DFT results

PET-OMAD-S (machine-learned potential) predicts that Sc₂LuMg₃ [P3̄m1] has a shear modulus (Hill average) of 22.68 GPa, a Young's modulus (Hill average) of 58.54 GPa, a highest zone-centre vibration of the computed cell of 243.1 cm⁻¹, an energy of mixing from MgLu and MgSc in the Pm-3m structure of 22.95 meV/atom, a Poisson's ratio (Hill average) of 0.290 and a longitudinal speed of sound in a polycrystal of 4.380 km/s.
r2SCAN+rVV10 gives ScAuF₆ [Cmcm] a formation energy of -2.7 eV per atom.
r2SCAN+rVV10 predicts that SnHf₃O₈ [Immm] has an electron effective mass of 0.53 electron masses.
DFT-PBEsol gives In₂ScAlN₄ [I4̄m2] a calculated smallest direct gap of 1.188 eV.
GFN1-xTB (tight binding) predicts that TiSi3C4 [P-4m2] (-1% biaxial strain in the (001) plane) has a calculated band gap of 0.7 eV.
DFT-r2SCAN predicts that the (001) surface of AuBe [P213] (11.6 Å film) has a density of states within about 0.2 eV of the Fermi level of 0.201 states/eV per atom.
optB88-vdW gives AlRuN₂ [P4̄m2] a magnetic moment of 0.1 μB per atom.
PET-OMAD-S (machine-learned potential) predicts that Cu₅Ca [P6/mmm] (lattice parameters set to SrCu₅ values) has a lowest optical phonon at the zone centre (negative if imaginary) of 91.53 cm⁻¹.